Sc6NiRu2Ir3 (C2/m) | vdW-DF3-opt2 (remark: doubtful: it includes the strain energy of another functional's geometry) | mixing energy relative to Sc₂RuIr and Sc₂NiIr in the P4/mmm structure: -18.40 meV per atom